formula	symmetry	method	remark	result
rhombohedral PtNi₃O₆	#146	AM05	-	magnetic moment 0.00 μB per formula unit
CaGdCuSeS2	Cmcm	r2SCAN	-	magnetic moment 0.00 μB per formula unit
orthorhombic Hf₂SnO₆	#60	r2SCAN	-	total spin moment 0.00 μB per formula unit
LiNi2SbTe2	P63/mmc	r2SCAN	-	total spin moment per formula unit 0.00 μB
monoclinic Ag₂CdSiTe₂S₂	#5	r2SCAN	-	total moment μ_tot 0.00 μB per formula unit
tetragonal CuGa₃As₂Te₂	#115	r2SCAN+rVV10	-	total spin moment 0.00 μB/formula unit
cubic TiMnFe₄	#216	r2SCAN	-	total magnetic moment 11.33 μB/formula unit
Na2ReP2	Ibam	r2SCAN+rVV10	-	net magnetic moment 0.00 μB per formula unit
ZrCuAl	Imma	r2SCAN	doubtful: two programs disagree under PBEsol	magnetic moment 1.04 μB per formula unit
monoclinic Ba₂PuNbO₆	#12	r2SCAN	-	net moment per formula unit 5.0 μB
FeHf8Te6	Pmmn	r2SCAN	-	total spin moment per formula unit 0.00 μB
tetragonal Fe₃Co₂	#139	r2SCAN	-	total magnetic moment per formula unit 12.33 μB
hexagonal Th₂ZrH₆	#189	r2SCAN	-	net moment 0.00 μB/formula unit
CsCl-type NiMn	-	rSCAN	-	total magnetic moment 4.78 μB/formula unit
Sr(ClO3)2	Fdd2	r2SCAN+rVV10	-	total spin moment per formula unit 0.00 μB
monoclinic BiTaO₅	#9	r2SCAN	-	magnetic moment 0.00 μB/formula unit